Calculated properties

compound & symmetry & system & theory & remark & result \\
\hline
Ti2In5 & P4/mbm & - & r2SCAN & - & real dielectric function ε$_1$(633 nm) 1.7; ε$_2$ at 633 nm 24 \\
monoclinic HfO2 & P21/c & Br on O's site, site 4e at 0.43 0.17 0.66 & HSE06 & - & FWHM at 300 K of the luminescence from hole capture by a centre of charge 0 0.59 eV \\
GeSi$_5$Y$_3$ & P$\bar{6}$2m & - & r2SCAN & - & volume 19.5 Å^3/atom \\
AsGa$_5$N$_2$P$_2$ (100) surface & Imm2 & film thickness 7.3 Å & HSE06 & - & surface electron affinity χ 3.88 eV \\
C4H3BrN2 & P21/c & at 4 GPa & HSE06+D3(BJ) & - & computed energy band gap 4.17 eV \\
PdCuP & F-43m & - & r2SCAN & - & CIELAB lightness L* 82; a* value 10; CIELAB b* 58; CIELAB chroma C* 59 \\
Cl$_2$GdI & C2/m & - & r2SCAN+rVV10 & - & Gd-site V$_{zz}$ -4.10 ×10²¹ V/m²; EFG asymmetry parameter η at the Gd site 0.18; magnitude of e²qQ/h at the Gd site 126 MHz; highest NQR transition frequency for Gd 63.3 MHz; I-site V$_{zz}$ -12.6 ×10²¹ V/m²; EFG asymmetry parameter η at the I site 0.09 \\
Nb$_4$TaTi$_3$ & Immm & - & r2SCAN & - & imaginary part of the dielectric constant due to interband transitions at 3 eV 16; imaginary part of the dielectric constant due to interband transitions at 5 eV 14 \\
AcRhF7 & P21 & - & r2SCAN & - & modulus of the Rh atomic spin moment with SO coupling 0.56 Bohr magnetons \\
CoNaNi$_2$O$_6$ & I4$_1$/amd & - & r2SCAN+U+rVV10 & - & formation energy from the elements -0.99 eV atom⁻¹ \\
Co$_3$FeMnNi$_2$Pd & P$\bar{1}$ & - & r2SCAN & - & density of states within about 0.4 eV of the Fermi energy 0.654 states/eV per atom; spin polarisation of the electronic states near the Fermi level -56.73 %; maximum local spin moment 3.655 Bohr magnetons; alloy formation enthalpy from the C2/m parent compounds MnFeCo$_3$Ni$_3$ and MnFeCo$_3$Pd$_3$ 28.64 meV atom⁻¹ \\
Gd$_4$Hf$_3$O$_{12}$ & P$\bar{1}$ & at 600 kelvin & r2SCAN & - & median mean free path of heat carriers 33 nm; median heat-carrier speed 2.8 km s⁻¹; τ$_{median}$ of heat-conducting phonons 8.6 ps \\
BRbS$_2$ & R$\bar{3}$c & - & r2SCAN+rVV10 & - & electron effective mass m$_n$* (density of states) 7.5 m_e; CB effective density of states at 300 K 5.1e+20 per cm³; energy offset of the second conduction band from the first 0.00 eV; hole effective mass 1.7 m_e; hole DOS effective mass 1.8 m_e; valence band effective density of states N$_v$ at 300 K 6.3e+19 per cm³ \\
Al$_3$CoRu$_2$ & P4/mmm & - & LAK & doubtful: it includes the strain energy of another functional's geometry & formation energy from the elements -0.63 eV atom⁻¹ \\
sodalite-type Al$_6$O$_{12}$Sr$_4$Te & - & - & r2SCAN & - & directionally averaged hole effective mass (harmonic mean) 4.185 m_e \\
BrRb & R3m & at the lattice parameters of RbCl & SOGGA & - & effective mass of electrons 0.35 m_e \\
NiO$_8$Os$_2$Tl & P$\bar{3}$ & - & r2SCAN+U & - & computed band gap of the insulating spin channel 3.08 eV \\
GaPtSrZn$_2$ & Imm2 & - & r2SCAN & - & theoretical density 8.06 g/cc \\
Br$_6$CrNaRb$_2$ & Fm$\bar{3}$m & - & r2SCAN+U+rVV10 & - & Rb-site V$_{zz}$ 0.00 ×10²¹ V/m²; Na-site V$_{zz}$ 0.00 ×10²¹ V/m²; Cr-site V$_{zz}$ -0.008 ×10²¹ V/m²; EFG asymmetry parameter η at the Cr site 0.00; magnitude of e²qQ/h at the Cr site 0.030 MHz; highest NQR transition frequency for Cr 0.015 MHz \\
LuO$_3$Ti & Pnma & - & r2SCAN+U & - & Ti–O nearest-neighbor distance 2.01 Å; Lu–O nearest-neighbor distance 2.17 Å \\
CuPSiZr & P4/nmm & dilute B dopant on a P site & r2SCAN & with a chemical potential of -0.81 eV for the replaced atom & E$_{sol}$ relative to the pure solute element 1.23 eV \\
Li$_4$P$_2$Sr & R$\bar{3}$m & La dopant on a Sr site, at the chemical potential limit most favorable to the defect & r2SCAN with HSE06 band edges & - & ΔE$_f$(q = +1) with the Fermi energy at the VBM -1.17 eV; ΔE$_f$(q = 0) with the Fermi energy at the VBM 0.46 eV \\
Ga$_2$AsP (100) [zincblende (110)]/SrSnO$_3$ (010) junction, fit 4 & - & - & r2SCAN+rVV10 & - & work of separation (WoS) 1.31 J m⁻²; minimum atom–atom distance between film and substrate 1.91 Å; dipole-induced potential shift at the interface 0.832 eV \\
Br$_8$CrKSn$_2$ & P$\bar{1}$ & - & r2SCAN+U+rVV10 shifted to the HSE06 gap & - & computed E$_{onset}$ − E$_g$ 0.23 eV; absorption threshold for vertical transitions at α = 10 μm⁻¹ 3.33 eV; α$_{dir}$(589 nm) 0.00 per μm; ideal solar cell efficiency for a 0.5 μm thick absorber with direct absorption only 10.3 % \\